DFT results

Calculations on InGa2Te4 (P-42m) with r2SCAN+rVV10 yield a 5s orbital population per In atom (occupied states) of 1.2, a band center ε_5s − EF of occupied In states of -7.13 eV, a 5p orbital population per In atom (occupied states) of 1.7, a 4s orbital population per Ga atom (occupied states) of 1.3, a band center ε_4s − EF of occupied Ga states of -7.34 eV and a 4p orbital population per Ga atom (occupied states) of 1.8.
Calculations on Sb16Te3 (R-3m) with r2SCAN+rVV10 yield a 5p orbital population per Te atom (occupied states) of 4.2 and a band center ε_5p − EF of occupied Te states of -3.39 eV.
With r2SCAN, we obtain for Y6RhIn2 (P-62m) a 5p orbital population per In atom (occupied states) of 2.6 and a band center ε_5p − EF of occupied In states of -1.53 eV.
With r2SCAN, we obtain for Tl2CoCr2Se6 (C2/m) a 6s orbital population per Tl atom (occupied states) of 1.8, a band center ε_6s − EF of occupied Tl states of -5.12 eV, a 6p orbital population per Tl atom (occupied states) of 1.0, a 3d orbital population per Co atom (occupied states) of 7.7, a band center ε_3d − EF of occupied Co states of -1.55 eV and a 3d orbital population per Cr atom (occupied states) of 4.7.
With r2SCAN+rVV10, we obtain for RbPuH2Br8 (P-1) a 4p orbital population per Rb atom (occupied states) of 6.0, a normalized first moment of the occupied Rb 4p projected density of states about the VBM of -9.33 eV, a 6d orbital population per Pu atom (occupied states) of 2.5, a 5f orbital population per Pu atom (occupied states) of 4.9, a normalized first moment of the occupied Pu 5f projected density of states about the VBM of -1.37 eV and a 1s orbital population per H atom (occupied states) of 0.5.
With r2SCAN, we obtain for Pt2CuSn4 (R-3m) a 5p orbital population per Sn atom (occupied states) of 2.6 and a band center ε_5p − EF of occupied Sn states of -3.74 eV.
With r2SCAN+U, we obtain for CoMnO3 (C2/m) a 3d orbital population per Co atom (occupied states) of 7.2, a normalized first moment of the occupied Co 3d projected density of states about the VBM of -2.84 eV, a 3d orbital population per Mn atom (occupied states) of 4.8, a normalized first moment of the occupied Mn 3d projected density of states about the VBM of -4.48 eV, a 2p orbital population per O atom (occupied states) of 5.0 and a normalized first moment of the occupied O 2p projected density of states about the VBM of -3.80 eV.
Calculations on NbRu (P4/mmm) with r2SCAN yield a 4d orbital population per Nb atom (occupied states) of 4.0, a band center ε_4d − EF of occupied Nb states of -3.25 eV, a 4d orbital population per Ru atom (occupied states) of 7.3 and a band center ε_4d − EF of occupied Ru states of -3.24 eV.
With r2SCAN, we obtain for Sc5Mg4Pd2 (Pbam) a 3d orbital population per Sc atom (occupied states) of 2.0, a band center ε_3d − EF of occupied Sc states of -1.30 eV, a 4d orbital population per Pd atom (occupied states) of 9.3 and a band center ε_4d − EF of occupied Pd states of -3.71 eV.
Calculations on CsMnPO4 (Pna21) with r2SCAN+U yield a 5p orbital population per Cs atom (occupied states) of 6.0, a normalized first moment of the occupied Cs 5p projected density of states about the VBM of -7.12 eV, a 3d orbital population per Mn atom (occupied states) of 5.2, a normalized first moment of the occupied Mn 3d projected density of states about the VBM of -1.77 eV, a 3p orbital population per P atom (occupied states) of 1.1 and a normalized first moment of the occupied P 3p projected density of states about the VBM of -5.54 eV.
Calculations on TaVMo14 (Cmmm) with r2SCAN yield a 5d orbital population per Ta atom (occupied states) of 3.9, a band center ε_5d − EF of occupied Ta states of -2.62 eV, a 3d orbital population per V atom (occupied states) of 3.8, a band center ε_3d − EF of occupied V states of -1.85 eV, a 4d orbital population per Mo atom (occupied states) of 5.2 and a band center ε_4d − EF of occupied Mo states of -2.82 eV.
Calculations on SrLaY2Se4 (P2/m) with r2SCAN+rVV10 yield a 5d orbital population per La atom (occupied states) of 2.3, a 4f orbital population per La atom (occupied states) of 0.2, a band center ε_4f − EF of occupied La states of -2.34 eV, a 4d orbital population per Y atom (occupied states) of 2.1, a 4p orbital population per Se atom (occupied states) of 4.7 and a band center ε_4p − EF of occupied Se states of -4.82 eV.
Calculations on La3Sn7 (Cmmm) with r2SCAN yield a 5p orbital population per Sn atom (occupied states) of 2.5 and a band center ε_5p − EF of occupied Sn states of -2.28 eV.
Calculations on CaIr6Si4 (P-6m2) with r2SCAN yield a 5d orbital population per Ir atom (occupied states) of 8.1, a band center ε_5d − EF of occupied Ir states of -3.41 eV, a 3p orbital population per Si atom (occupied states) of 2.8 and a band center ε_3p − EF of occupied Si states of -4.86 eV.
Calculations on Y6CN2S2 (C2/m) with r2SCAN yield a 3p orbital population per S atom (occupied states) of 4.6 and a band center ε_3p − EF of occupied S states of -5.21 eV.
Calculations on Cu3GeO4 (I-42m) with r2SCAN+U yield a 3d orbital population per Cu atom (occupied states) of 9.6, a band center ε_3d − EF of occupied Cu states of -2.14 eV, a 4s orbital population per Ge atom (occupied states) of 0.5, a band center ε_4s − EF of occupied Ge states of -9.08 eV, a 4p orbital population per Ge atom (occupied states) of 1.0 and a band center ε_4p − EF of occupied Ge states of -6.23 eV.
Calculations on Sn2Sb (I4/mmm) with r2SCAN+rVV10 yield a 5s orbital population per Sn atom (occupied states) of 1.8, a band center ε_5s − EF of occupied Sn states of -6.43 eV, a 5p orbital population per Sn atom (occupied states) of 2.2, a band center ε_5p − EF of occupied Sn states of -3.38 eV, a 5s orbital population per Sb atom (occupied states) of 1.7 and a band center ε_5s − EF of occupied Sb states of -8.98 eV.
With r2SCAN+rVV10, we obtain for C10H13Cl3N4Ni (Cc) a 1s orbital population per H atom (occupied states) of 0.6, a normalized first moment of the occupied H 1s projected density of states about the VBM of -6.78 eV, a 3p orbital population per Cl atom (occupied states) of 5.6 and a normalized first moment of the occupied Cl 3p projected density of states about the VBM of -2.28 eV.
With r2SCAN, we obtain for CaLa2Pd4As4 (Pmmm) a 4s orbital population per As atom (occupied states) of 1.6, a band center ε_4s − EF of occupied As states of -11.72 eV, a 4p orbital population per As atom (occupied states) of 3.8 and a band center ε_4p − EF of occupied As states of -3.71 eV.
With r2SCAN, we obtain for Zn5In (C2/m) a 3d orbital population per Zn atom (occupied states) of 10, a band center ε_3d − EF of occupied Zn states of -7.79 eV, a 5s orbital population per In atom (occupied states) of 1.3, a band center ε_5s − EF of occupied In states of -6.03 eV, a 5p orbital population per In atom (occupied states) of 2.8 and a band center ε_5p − EF of occupied In states of -3.84 eV.
Calculations on La2GaGe6 (C2/m) with r2SCAN yield a 5d orbital population per La atom (occupied states) of 2.2, a band center ε_5d − EF of occupied La states of -2.82 eV, a 4f orbital population per La atom (occupied states) of 0.2, a band center ε_4f − EF of occupied La states of -1.74 eV, a 4s orbital population per Ga atom (occupied states) of 1.1 and a band center ε_4s − EF of occupied Ga states of -7.18 eV.
Calculations on BaYb2Sb2 (P-3m1) with r2SCAN+rVV10 yield a 5p orbital population per Ba atom (occupied states) of 6.0, a band center ε_5p − EF of occupied Ba states of -14.43 eV, a 5d orbital population per Yb atom (occupied states) of 1.5, a 4f orbital population per Yb atom (occupied states) of 13.9 and a 5s orbital population per Sb atom (occupied states) of 1.5.
Calculations on HfPd9Bi2 (P4/mmm) with r2SCAN yield a 5d orbital population per Hf atom (occupied states) of 2.7, a band center ε_5d − EF of occupied Hf states of -3.53 eV, a 4d orbital population per Pd atom (occupied states) of 9.3, a band center ε_4d − EF of occupied Pd states of -3.11 eV, a 6s orbital population per Bi atom (occupied states) of 1.7 and a band center ε_6s − EF of occupied Bi states of -11.52 eV.
Calculations on TlBO2 (P41) with r2SCAN yield a 6s orbital population per Tl atom (occupied states) of 1.8, a normalized first moment of the occupied Tl 6s projected density of states about the VBM of -3.04 eV, a 6p orbital population per Tl atom (occupied states) of 0.6, a normalized first moment of the occupied Tl 6p projected density of states about the VBM of -2.46 eV, a 2p orbital population per B atom (occupied states) of 1.1 and a normalized first moment of the occupied B 2p projected density of states about the VBM of -5.55 eV.
With r2SCAN+rVV10, we obtain for BaSr2SnS4 (Imma) a 5p orbital population per Ba atom (occupied states) of 6.0, a normalized first moment of the occupied Ba 5p projected density of states about the VBM of -12.02 eV, a 5s orbital population per Sn atom (occupied states) of 1.9, a normalized first moment of the occupied Sn 5s projected density of states about the VBM of -5.10 eV, a 5p orbital population per Sn atom (occupied states) of 1.6 and a 3p orbital population per S atom (occupied states) of 5.3.
Calculations on CaCo2SiAs (I4mm) with r2SCAN yield a 3d orbital population per Co atom (occupied states) of 8.0, a band center ε_3d − EF of occupied Co states of -2.01 eV, a 3p orbital population per Si atom (occupied states) of 3.2, a band center ε_3p − EF of occupied Si states of -3.63 eV, a 4s orbital population per As atom (occupied states) of 1.6 and a band center ε_4s − EF of occupied As states of -12.15 eV.
Calculations on La2CoAg (Amm2) with r2SCAN yield a 5d orbital population per La atom (occupied states) of 2.4, a band center ε_5d − EF of occupied La states of -1.53 eV, a 4f orbital population per La atom (occupied states) of 0.2, a band center ε_4f − EF of occupied La states of -1.24 eV, a 3d orbital population per Co atom (occupied states) of 7.8 and a band center ε_3d − EF of occupied Co states of -1.79 eV.
With r2SCAN+rVV10, we obtain for C8H6CuN8 (C2/c) a 3d orbital population per Cu atom (occupied states) of 9.2, a normalized first moment of the occupied Cu 3d projected density of states about the VBM of -2.12 eV, a 2p orbital population per C atom (occupied states) of 2.5, a normalized first moment of the occupied C 2p projected density of states about the VBM of -5.55 eV, a 2p orbital population per N atom (occupied states) of 3.8 and a normalized first moment of the occupied N 2p projected density of states about the VBM of -4.39 eV.
Calculations on Ga12Al6Sn (R-3m) with r2SCAN yield a 5s orbital population per Sn atom (occupied states) of 1.3, a band center ε_5s − EF of occupied Sn states of -6.96 eV, a 5p orbital population per Sn atom (occupied states) of 2.4 and a band center ε_5p − EF of occupied Sn states of -2.91 eV.
With r2SCAN, we obtain for BaAu2As2 (C2/m) a 4p orbital population per As atom (occupied states) of 3.9 and a band center ε_4p − EF of occupied As states of -3.57 eV.
With r2SCAN+U+rVV10, we obtain for MnSeO4·5H2O (P-1) a 2p orbital population per O atom (occupied states) of 5.0 and a normalized first moment of the occupied O 2p projected density of states about the VBM of -4.59 eV.
Calculations on Hg2Cr2O8·H2O (C2/c) with r2SCAN+rVV10 yield a 1s orbital population per H atom (occupied states) of 0.3 and a normalized first moment of the occupied H 1s projected density of states about the VBM of -6.74 eV.